Calculated properties

tetragonal KPb4Se5 (space group I4/m) | r2SCAN | formation energy: -0.72 eV per atom
monoclinic C6H12CaO12Zn (space group C2/c) | r2SCAN+rVV10 | formation energy: -1.18 eV per atom
monoclinic K3CeAs2S8 (space group P21/c) | PBEsol | formation energy: -0.89 eV per atom
orthorhombic GeSbSe (space group Pnna) | HSE06+D3 | formation energy: -0.12 eV per atom
monoclinic Tl7SbH12 (space group Pm) | r2SCAN | formation energy: 0.05 eV per atom
monoclinic KInAg2F4 (space group Pm) | PBEsol | formation energy: -1.64 eV per atom
triclinic Rb3AgO3 (space group P-1) | r2SCAN | formation energy: -1.01 eV per atom
TaV3Mn4 (space group Pmmm) | r2SCAN | formation energy: -0.14 eV per atom